crystal	symmetry	case	method	remark	electronic specific heat coefficient Cel/T [mJ/(mol K²)]	expt.
VAu	P4/nmm	-	PBEsol+DMFT	-	14.812	-
MgSc2Fe	P4/mmm	-	PBEsol+DMFT	-	5.092	-
As4Cd2InV	I-4	biaxial ε∥ = +1.5%, (001) plane	PBEsol+DMFT	-	1.512	-
AuPd2Sn	Fm-3m	-	PBEsol+DMFT	-	3.364	-
Sc3Ti2N4	R-3m	-	PBEsol+DMFT	-	8.919	-
CaPd2As3P	Imm2	-	PBEsol+DMFT	-	2.051	-
molybdenum mononitride (MoN)	P6_3/mmc	-	PBEsol+DMFT	-	1.934	-
FeGeSr	P4/nmm	-	PBEsol+DMFT	not the ground state	26.073	-
AlMoSb	I4mm	-	PBEsol+DMFT	-	0.942	-
SeV2	P4/nmm	ultrathin sheet, N = 2 layers	PBEsol+DMFT	-	7.995	-
Rh2CdMg3	Cmmm	-	PBEsol+DMFT	-	7.386	-
Pd3Sn7	Im-3m	-	PBEsol+DMFT	-	11.59	-
bcc vanadium (V)	-	[111] axis strained uniaxially by +1.5%	PBEsol+DMFT	-	5.580	unstrained V (Im-3m): Sommerfeld coefficient 9.26 mJ/(mol K²) (low-temperature calorimetry)
Ag4Pd5	I4/mmm	-	PBEsol+DMFT	-	9.864	-
IrPd3Y2	R-3m	-	PBEsol+DMFT	-	10.248	-
CoGeSm	P4/nmm	-	PBEsol+DMFT	-	10.170	-